DFT results

Compound  Symmetry  Method  Formation enthalpy [eV atom⁻¹]  experimental value
ReNiB2  Amm2  DFT-PBEsol  -0.25  -
Ga12TeS11  P31m  HSE06+D3  -0.72  -
Ni3P  I-4  vdW-DF3-opt2  -0.45  formation enthalpy -0.5699 eV/atom (298 K)
Ba2La2CuAgO8  Amm2  MACE-MPA-0 (machine-learned potential)  -2.21  -